| compound | symmetry | functional | computed bandgap [eV] |
|---|---|---|---|
| cubic La6FePb2 | Fm-3m | r2SCAN meta-GGA | 0.0 |